Calculations on SiCH2Cl3 in #14 with r2SCAN+rVV10 shifted to the HSE06 gap yield a direct optical absorption onset E_onset at 1 μm⁻¹ of 7.19 eV, a calculated absorption edge offset above Eg of 0.30 eV, a direct optical absorption onset E_onset at 10 μm⁻¹ of 7.44 eV, a direct contribution to the absorption coefficient at 589 nm of 0.00 per μm and a photovoltaic efficiency limit of a 0.5 μm film from direct optical transitions of 0.0 %.